Computed values

formula  symmetry  functional  ΔE_hull [meV per atom]  atomization energy per atom [eV per atom]  DOS at the Fermi level [per eV per atom]  bare electronic specific heat coefficient γ [mJ/(mol K²)]  ρ [g cm⁻³]  energy of formation including the spin-orbit interaction [eV per atom]
orthorhombic Ca3Cu2Sb3  Cmcm  DFT (r2SCAN)  91  3.49  0.27  5.12  5.20  -0.777
Ti2IrZn  P4/mmm  DFT (r2SCAN)  57  5.07  0.73  6.88  9.78  -0.583